Formula; Space group; System; Functional; MLIP adsorption energy of CO at the MLIP-relaxed geometry, without DFT relaxation [eV]
NdRh2As; Cmcm; (100) surface; learned potential, on a structure that it relaxed and DFT didn't; -1.65